Formula & Symmetry & Functional & Remark & Result \\
\hline
Au₅AgP & P4/mmm & revTPSS & doubtful: it includes the strain energy of another functional's geometry & heat of formation 0.1 eV atom⁻¹ \\
YNi₆Ge₄ & P6̄m2 & r2SCAN meta-GGA & - & relative increase in electrical resistivity with temperature at 300 K 0.37 % per K; 77 K resistivity 5.5 uOhm cm; resistivity of a 8 nm nanowire along the most favorable of the three axes at 300 K 38 uOhm cm; current-weighted MFP at 300 K 6.4 nm; τ_Drude (300 K) 14 fs; electronic thermal conductivity LσT at 300 K (Wiedemann–Franz) 20 W/m·K \\
Sn₂CuIn & P4/mmm & DFT-LDA & - & heat of formation 0.2 eV atom⁻¹ \\
Li8Co7IrC32O32 & P-43m & r2SCAN meta-GGA & - & heat of formation -0.8 eV atom⁻¹ \\